First-principles data

Calculations on tetragonal Co₂Pt₄AuPd (P4mm) with GGA-PBEsol yield a formation energy of 0.0 eV atom⁻¹.
Calculations on D023 MgAg₃ (I4/mmm) with SCAN+rVV10 (remark: doubtful: it includes the strain energy of another functional's geometry) yield a formation energy of -0.2 eV atom⁻¹.